Simulation summary

* hexagonal CaIr3Si2 (space group P6/mmm): r2SCAN distance between the nearest iridium and silicon atoms 2.42 Å, distance between the nearest calcium and silicon atoms 3.23 Å
* C16H14Cl2Mo2N6O5 (space group P-1): r²SCAN+rVV10 distance between the nearest nitrogen and hydrogen atoms 1.03 Å, distance between the nearest carbon and hydrogen atoms 1.08 Å, closest N–N contact distance 1.33 Å, distance between the nearest carbon and nitrogen atoms 1.34 Å, distance between the nearest molybdenum and oxygen atoms 1.70 Å, distance between the nearest molybdenum and chlorine atoms 2.42 Å